First-principles data

[r2SCAN] intermetallic Hf2MnNi3 (#194): field gradient Vzz (Hf) = 3.23 ×10²¹ V/m², field gradient's asymmetry (Hf) = 0.50, quadrupole coupling size (Hf) = 263 MHz, highest NQR line (Hf) = 55.0 MHz, field gradient Vzz (Mn) = -2.86 ×10²¹ V/m², field gradient's asymmetry (Mn) = 0.02
[r2SCAN+rVV10] K2PaNpSe4 (P2/m): sizes of spin moments (with spin-orbit coupling, Pa) = 1.18 μB, sizes of spin moments (with spin-orbit coupling, Np) = 3.64 μB, net spin moment (with spin-orbit coupling) = 5.80 μB per formula unit
[r2SCAN+U] lithium cobalt fluoride (LiCo2F6) (#102): electron density of states mass = 22 m_e, effective density of conduction states at 300 K = 2.7e+21 per cm³, distance to the next conduction band of its spin = 0.21 eV, hole mass = 25 m_e, hole density of states mass = 15 m_e, effective density of valence states at 300 K = 1.4e+21 per cm³
[r2SCAN+rVV10] Ta2VTe2Se4 (#156): calculated band gap = 0.0 eV